Simulation summary

| Crystal | Space group | Method | Result |
|---|---|---|---|
| Pd4Au3Bi2 | C2/m | r2SCAN | resistivity times mean free path along worst axis 20.7 ×10⁻¹⁶ Ω m² |
| La6As5 | C2/m | r²SCAN+rVV10 | resistivity times mean free path along worst axis 38.3 ×10⁻¹⁶ Ω m²; spin polarisation of current 7 % |